DFT results

Crystal	Symmetry	Method	Calculated density [g cm⁻³]	E_hull (compound itself excluded from the hull) [meV atom⁻¹]	Density of states at the Fermi level [per eV per atom]
Bi4As2Te3	P-3m1	r²SCAN+D4	7.90	61	0.06